First-principles data

According to r2SCAN meta-GGA, Sr2Pd2In (Fdd2) has an optical dielectric constant (real part, 633 nm) of -7.2 and an ε2 at 633 nm of 11.

According to HSE06 hybrid DFT, B2 TiAl (Pm-3m) (remark: doubtful: it includes the strain energy of another functional's geometry) has a structural energy difference relative to the P4/mmm form of 138.5 meV atom⁻¹.

According to r2SCAN+U, SrNiCr2O8 (R-3) has a m* of holes parallel to the (001) plane of 2.8 m0.

At the r2SCAN+rVV10 with HSE06 band edges level, a lithium atom occupying a strontium lattice site in Sr₂ZnSbP (#11) (at (0.19, 0.25, 0.4), Wyckoff 2e, for the growth condition that minimizes the defect's E_f) shows a formation energy (charge +1, Fermi level at VBM) of 2.23 eV, a formation energy (charge 0, Fermi level at VBM) of 1.59 eV and a formation energy (charge -1, Fermi level at VBM) of 1.60 eV.

According to r2SCAN+U, Ag₂CrF₇ (#15) has a bulk/shear modulus ratio of 2.46, a longitudinal sound velocity vL of 4.22 km s⁻¹, a shear wave velocity of 2.17 km s⁻¹, an average sound velocity of 2.43 km s⁻¹, a Debye temperature of 313 K and a lower limit of lattice thermal conductivity of 0.89 W/(m K).

At the r2SCAN meta-GGA level, LaScZn₂In₂ (#156) shows an unscreened Drude plasma energy of 2.23 eV, a minimum unscreened ħω_p over polarizations of 1.19 eV, a lowest plasmon energy ħω_pl of 12.42 eV, a plasmonic quality factor −ε1/ε2 at 633 nm of 0.14, a solar absorptance of an opaque sample of 44 % and a daylight transmittance of a 10 nm film of 25 %.

At the HSE06 hybrid DFT level, TlAgPuCl₅ (#15) shows a calculated energy gap of 3.49 eV.

According to r2SCAN+rVV10, CdBeSe₂ (#122) has a density of 5.30 g/cc, a decomposition energy (negative if stable) of 23 meV atom⁻¹ and a crystal binding energy relative to isolated atoms of 3.47 eV/atom.

At the r2SCAN meta-GGA level, the (001) Ti₂Pt₂GaSb surface (#122) (terminated by Ti₂GaSb over 2 Pt, from the bulk band edges) shows a surface ionisation energy of 4.45 eV.

According to HSE06 hybrid DFT, Ca₂GaSbSe₅ (#36) has a calculated energy gap of 1.41 eV.

At the r2SCAN with HSE06 band edges level, a Hf₃Si₂/Cd₂SeTe(001) Schottky contact (remark: this method failed a lab check: a barrier's change between two contacts on one III–V crystal; this method failed a lab check: a barrier's change between two nitrides or other such compounds on Si or Ge) shows an n-type Schottky barrier of -0.229 eV and a p-type Schottky barrier of 1.33 eV.

At the r2SCAN+rVV10 level, a TiSi(110) (Pnma)/Sr₃SiO(100) (Pnma) stack shows a shortest interfacial contact distance of 2.66 Å and an interface dipole (ID) of 1.98 eV.